DFT results

formula; space group; method; remark; result
Sr2BiAlS5; Cmc21; r²SCAN + SOC; -; "undoped Seebeck coefficient (a, 900 K) -406 μV/K; undoped Seebeck coefficient (b, 900 K) -274 μV/K; undoped Seebeck coefficient (c, 900 K) 1042 μV/K"
FeB-type HfSi; Pnma; r²SCAN + SOC; The undoped crystal's own electrons and holes change the coefficient by 10 μV/K or more up to 10²¹ per cm³ at 300 K, up to 10²¹ at 600 K and up to 10²¹ at 900 K, and the second set's often at heavier doping and lower temperature too. Those values, of which some even have their sign reversed, hang on the overlap, and on giving electrons and holes the same relaxation time. HSE06 gives these bands no gap; "undoped Seebeck coefficient (a, 300 K) -17 μV/K; undoped Seebeck coefficient (a, 600 K) -21 μV/K; undoped Seebeck coefficient (a, 900 K) -19 μV/K; undoped Seebeck coefficient (b, 300 K) -17 μV/K; undoped Seebeck coefficient (b, 600 K) -23 μV/K; undoped Seebeck coefficient (b, 900 K) -24 μV/K"
YNbPd₂Sn₂; Pmn2₁, orthorhombic; r²SCAN + SOC; The undoped crystal's own electrons and holes change the coefficient by 10 μV/K or more up to 10¹⁹ per cm³ at 600 K and up to 10²⁰ at 900 K, and the second set's often at heavier doping and lower temperature too. Those values, of which some even have their sign reversed, hang on the gap, and on giving electrons and holes the same relaxation time. HSE06 gives these bands a gap of 0.54 eV; "undoped Seebeck coefficient (c, 300 K) -274 μV/K; undoped Seebeck coefficient (c, 600 K) -196 μV/K; undoped Seebeck coefficient (c, 900 K) -152 μV/K"
PrAsS; Pnma, orthorhombic; r²SCAN + SOC; The undoped crystal's own electrons and holes change the coefficient by 10 μV/K or more up to 10¹⁸ per cm³ at 300 K, up to 10¹⁹ at 600 K and up to 10²⁰ at 900 K, and the second set's often at heavier doping and lower temperature too. Those values, of which some even have their sign reversed, hang on the gap, and on giving electrons and holes the same relaxation time. r2SCAN usually makes a gap too narrow. In the DFT code and without spin-orbit coupling, HSE06 gives these bands a gap of 0.05 eV; "undoped Seebeck coefficient (300 K) -48 μV/K; undoped Seebeck coefficient (600 K) -56 μV/K; undoped Seebeck coefficient (900 K) -66 μV/K"
Bi3ScO7; C2221; r²SCAN + SOC; The undoped crystal's own electrons and holes change the coefficient by 10 μV/K or more up to 10²⁰ per cm³ at 300 K, up to 10²¹ at 600 K and up to 10²¹ at 900 K, and the second set's often at heavier doping and lower temperature too. Those values, of which some even have their sign reversed, hang on the overlap, and on giving electrons and holes the same relaxation time. r2SCAN can close a real gap. HSE06 gives these bands a gap of 0.12 eV; "undoped Seebeck coefficient (c, 300 K) 49 μV/K; undoped Seebeck coefficient (c, 600 K) 98 μV/K; undoped Seebeck coefficient (c, 900 K) 115 μV/K"
RuPSe; P2₁/c, monoclinic; r²SCAN + SOC; The undoped crystal's own electrons and holes change the coefficient by 10 μV/K or more up to 10¹⁹ per cm³ at 600 K and up to 10²⁰ at 900 K, and the second set's often at heavier doping and lower temperature too. Those values hang on the gap, and on giving electrons and holes the same relaxation time. r2SCAN usually makes a gap too narrow. HSE06 gives these bands a gap of 0.81 eV; "undoped Seebeck coefficient (best conducting, 300 K) 290 μV/K; undoped Seebeck coefficient (best conducting, 600 K) 166 μV/K; undoped Seebeck coefficient (best conducting, 900 K) 101 μV/K; undoped Seebeck coefficient (second, 300 K) -160 μV/K; undoped Seebeck coefficient (second, 600 K) -83 μV/K; undoped Seebeck coefficient (second, 900 K) -22 μV/K"
stannite-type Cu₂HgSnSe₄; -; r²SCAN + SOC; The undoped crystal's own electrons and holes change the coefficient by 10 μV/K or more up to 10¹⁹ per cm³ at 300 K, up to 10²⁰ at 600 K and up to 10²⁰ at 900 K, and the second set's often at heavier doping and lower temperature too. Those values, of which some even have their sign reversed, hang on the gap, and on giving electrons and holes the same relaxation time. r2SCAN can close a real gap; "undoped Seebeck coefficient (a, 300 K) -58 μV/K; undoped Seebeck coefficient (a, 600 K) -76 μV/K; undoped Seebeck coefficient (a, 900 K) -73 μV/K; undoped Seebeck coefficient (c, 300 K) -62 μV/K; undoped Seebeck coefficient (c, 600 K) -72 μV/K; undoped Seebeck coefficient (c, 900 K) -72 μV/K"
tungstenite (WS₂); P6₃/mmc, hexagonal; HSE06 + SOC; -; undoped Seebeck coefficient (a, 900 K) -203 μV/K
Ba2In2O5; P4/mmm; r²SCAN + SOC; The undoped crystal's own electrons and holes change the coefficient by 10 μV/K or more up to 10¹⁸ per cm³ at 600 K and up to 10¹⁹ at 900 K, and the second set's often at heavier doping and lower temperature too. Those values, of which some even have their sign reversed, hang on the gap, and on giving electrons and holes the same relaxation time. r2SCAN usually makes a gap too narrow. HSE06 gives these bands a gap of 1.45 eV; "undoped Seebeck coefficient (a, 600 K) -285 μV/K; undoped Seebeck coefficient (a, 900 K) -200 μV/K; undoped Seebeck coefficient (c, 600 K) -665 μV/K; undoped Seebeck coefficient (c, 900 K) -462 μV/K"
Sr₃SiO; Imma, orthorhombic; r²SCAN + SOC; The undoped crystal's own electrons and holes change the coefficient by 10 μV/K or more up to 10¹⁸ per cm³ at 600 K and up to 10¹⁹ at 900 K, and the second set's often at heavier doping and lower temperature too. Those values hang on the gap, and on giving electrons and holes the same relaxation time. r2SCAN usually makes a gap too narrow. HSE06 gives these bands a gap of 0.58 eV; "undoped Seebeck coefficient (300 K) -25 μV/K; undoped Seebeck coefficient (600 K) 12 μV/K; undoped Seebeck coefficient (900 K) 17 μV/K"
AlSe; P63/mmc; HSE06 + SOC; -; undoped Seebeck coefficient (a, 900 K) -801 μV/K
Al₂GeSe; I4̄2d, tetragonal; HSE06 + SOC; -; undoped Seebeck coefficient (900 K) -337 μV/K
SiTe; Cm, monoclinic; r²SCAN + SOC; The undoped crystal's own electrons and holes change the coefficient by 10 μV/K or more up to 10¹⁸ per cm³ at 600 K and up to 10¹⁹ at 900 K, and the second set's often at heavier doping and lower temperature too. Those values, of which some even have their sign reversed, hang on the gap, and on giving electrons and holes the same relaxation time. r2SCAN usually makes a gap too narrow. HSE06 gives these bands a gap of 0.92 eV; "undoped Seebeck coefficient (best conducting, 600 K) -81 μV/K; undoped Seebeck coefficient (best conducting, 900 K) -79 μV/K; undoped Seebeck coefficient (second, 300 K) -302 μV/K; undoped Seebeck coefficient (second, 600 K) -133 μV/K; undoped Seebeck coefficient (second, 900 K) -61 μV/K"
Pt₃Bi₂Se₂; I2₁3, cubic; r²SCAN + SOC; The undoped crystal's own electrons and holes change the coefficient by 10 μV/K or more up to 10²¹ per cm³ at 300 K, up to 10²¹ at 600 K and up to 10²¹ at 900 K, and the second set's often at heavier doping and lower temperature too. Those values, of which some even have their sign reversed, hang on the overlap, and on giving electrons and holes the same relaxation time. r2SCAN can close a real gap. HSE06 gives these bands no gap; "undoped Seebeck coefficient (300 K) -7 μV/K; undoped Seebeck coefficient (600 K) -11 μV/K; undoped Seebeck coefficient (900 K) -13 μV/K"
AgZnGaSe3; Cm; HSE06 + SOC; -; "undoped Seebeck coefficient (best conducting, 900 K) -176 μV/K; undoped Seebeck coefficient (second, 900 K) -571 μV/K; undoped Seebeck coefficient (third, 900 K) -648 μV/K"
Hg₂ZnSe₃; Cc, monoclinic; HSE06 + SOC; -; "undoped Seebeck coefficient (300 K) -662 μV/K; undoped Seebeck coefficient (600 K) -323 μV/K; undoped Seebeck coefficient (900 K) -213 μV/K"
Ag3PSe4; Pmn21; r²SCAN + SOC; The undoped crystal's own electrons and holes change the coefficient by 10 μV/K or more up to 10¹⁹ per cm³ at 900 K, and the second set's often at heavier doping and lower temperature too. Those values hang on the gap, and on giving electrons and holes the same relaxation time. r2SCAN usually makes a gap too narrow. HSE06 gives these bands a gap of 1.40 eV; "undoped Seebeck coefficient (600 K) -493 μV/K; undoped Seebeck coefficient (900 K) -341 μV/K"
2H-CuInO₂; -; r²SCAN + SOC; The undoped crystal's own electrons and holes change the coefficient by 10 μV/K or more up to 10¹⁹ per cm³ at 600 K and up to 10²⁰ at 900 K, and the second set's often at heavier doping and lower temperature too. Those values, of which some even have their sign reversed, hang on the gap, and on giving electrons and holes the same relaxation time. r2SCAN usually makes a gap too narrow. HSE06 gives these bands a gap of 1.68 eV; "undoped Seebeck coefficient (a, 600 K) -275 μV/K; undoped Seebeck coefficient (a, 900 K) -170 μV/K; undoped Seebeck coefficient (c, 600 K) -506 μV/K; undoped Seebeck coefficient (c, 900 K) -362 μV/K"
La2BiN; P4/nmm; r²SCAN + SOC; The undoped crystal's own electrons and holes change the coefficient by 10 μV/K or more up to 10²⁰ per cm³ at 300 K, up to 10²⁰ at 600 K and up to 10²¹ at 900 K, and the second set's often at heavier doping and lower temperature too. Those values, of which some even have their sign reversed, hang on the overlap, and on giving electrons and holes the same relaxation time. r2SCAN can close a real gap; "undoped Seebeck coefficient (a, 300 K) -37 μV/K; undoped Seebeck coefficient (a, 600 K) -43 μV/K; undoped Seebeck coefficient (a, 900 K) -40 μV/K; undoped Seebeck coefficient (c, 300 K) 64 μV/K; undoped Seebeck coefficient (c, 600 K) 104 μV/K; undoped Seebeck coefficient (c, 900 K) 135 μV/K"
Sr₂WN₃; P1̄, triclinic; r²SCAN + SOC; The undoped crystal's own electrons and holes change the coefficient by 10 μV/K or more up to 10¹⁹ per cm³ at 900 K, and the second set's often at heavier doping and lower temperature too. Those values, of which some even have their sign reversed, hang on the gap, and on giving electrons and holes the same relaxation time. r2SCAN usually makes a gap too narrow. HSE06 gives these bands a gap of 1.71 eV; "undoped Seebeck coefficient (600 K) -837 μV/K; undoped Seebeck coefficient (900 K) -615 μV/K"
CdZn₄Te₄S; Imm2, orthorhombic; HSE06 + SOC; -; undoped Seebeck coefficient (900 K) -604 μV/K
K₂Pt; Fm3̄m, cubic; r²SCAN + SOC; "The undoped crystal's own electrons and holes change the coefficient by 10 μV/K or more up to 10¹⁸ per cm³ at 600 K and up to 10²⁰ at 900 K, and the second set's often at heavier doping and lower temperature too. Those values, of which some even have their sign reversed, hang on the gap, and on giving electrons and holes the same relaxation time. HSE06 gives these bands a gap of 1.79 eV; The holes are so heavy that they may hop rather than move in bands, which the calculation assumes"; undoped Seebeck coefficient (900 K) -647 μV/K
CaCuScSe₃; P2₁/m, monoclinic; r²SCAN + SOC; The undoped crystal's own electrons and holes change the coefficient by 10 μV/K or more up to 10¹⁸ per cm³ at 600 K and up to 10¹⁹ at 900 K, and the second set's often at heavier doping and lower temperature too. Those values, of which some even have their sign reversed, hang on the gap, and on giving electrons and holes the same relaxation time. r2SCAN usually makes a gap too narrow. HSE06 gives these bands a gap of 1.21 eV; "undoped Seebeck coefficient (third, 300 K) 333 μV/K; undoped Seebeck coefficient (third, 600 K) 273 μV/K; undoped Seebeck coefficient (third, 900 K) 288 μV/K"
K₂S₃; Cmc2₁, orthorhombic; r²SCAN + SOC; -; undoped Seebeck coefficient (900 K) -798 μV/K
TlNbOBr₄; C2, monoclinic; r²SCAN + SOC; -; "undoped Seebeck coefficient (600 K) 171 μV/K; undoped Seebeck coefficient (900 K) 150 μV/K"
TeSe₂; R3̄m, rhombohedral; HSE06 + SOC; -; "undoped Seebeck coefficient (300 K) -258 μV/K; undoped Seebeck coefficient (600 K) -114 μV/K; undoped Seebeck coefficient (900 K) -67 μV/K"
ScInS₂; R3m, rhombohedral; HSE06 + SOC; -; "undoped Seebeck coefficient (a, 600 K) -306 μV/K; undoped Seebeck coefficient (a, 900 K) -201 μV/K; undoped Seebeck coefficient (c, 600 K) 494 μV/K; undoped Seebeck coefficient (c, 900 K) 401 μV/K"
Ag₂ZnGeSe₄; I4̄, tetragonal; HSE06 + SOC; -; undoped Seebeck coefficient (900 K) -492 μV/K
Ca₃SnH₂; Cmcm, orthorhombic; HSE06 + SOC; -; "undoped Seebeck coefficient (c, 300 K) -834 μV/K; undoped Seebeck coefficient (c, 600 K) -473 μV/K; undoped Seebeck coefficient (c, 900 K) -338 μV/K"